First-principles data

DFT-PBEsol predicts that Fe$_{2}$V$_{3}$ (P4/mmm, #123) (remark: doubtful) has a magnetic moment of 1.05 μB/formula unit.
DFT-PBE predicts that VPtSe2Te2 (P2/m) (remark: another spin order may be lower) has a magnetic moment of 1.41 μB/formula unit.
LDA+U predicts that CoFeEuP$_{2}$ (I$\bar{4}$m2, #119) (remark: another spin order may be lower) has a magnetic moment of 7.05 μB/formula unit.
r²SCAN+rVV10 predicts that MnTiO$_{4}$ (P2$_{1}$/c, #14) has a magnetic moment of 0.00 μB/formula unit.
hybrid DFT (HSE06) gives TiFe2Al (P4/mmm) (remark: doubtful; other calculations of this phase find no net moment) a magnetic moment of 2.78 μB/formula unit.
DFT (r2SCAN) gives VIrO$_{4}$ (Pnc2, #30) a magnetic moment of 0.00 μB/formula unit.
PBEsol+SOC predicts that SnCoCl$_{2}$F$_{4}$ (P$\bar{1}$, #2) (remark: another spin order may be lower) has a magnetic moment of 3.00 μB/formula unit.
r²SCAN+rVV10 gives CdGa2Bi2Se (P63mc) a magnetic moment of 0.00 μB/formula unit.